Calculated properties

- monoclinic VK3O3S (space group No. 11), O vacancy, site 4f at 0.05 0.52 0.24: HSE transition level above valence band (+1/0) 2.31 eV, transition level below conduction band (+1/0) 2.03 eV